Within r²SCAN+rVV10, CoRb5O2Se in P4/mmm is found to have a Néel point of 7.0 K, a mean-field ordering temperature of 14 K, a Curie–Weiss temperature of -22 K, a magnon energy bandwidth of 3.7 meV, a highest magnon speed of 2.1 km s⁻¹ and a smallest spin wave velocity of 0.90 km s⁻¹. Within r²SCAN+U, CaWSbO6 in C2/c is found to have a Néel point of 21 K, a mean-field ordering temperature of 43 K, a Curie–Weiss temperature of -42 K, a magnon energy bandwidth of 22 meV, a highest magnon speed of 16 km s⁻¹ and a smallest spin wave velocity of 1.4 km s⁻¹.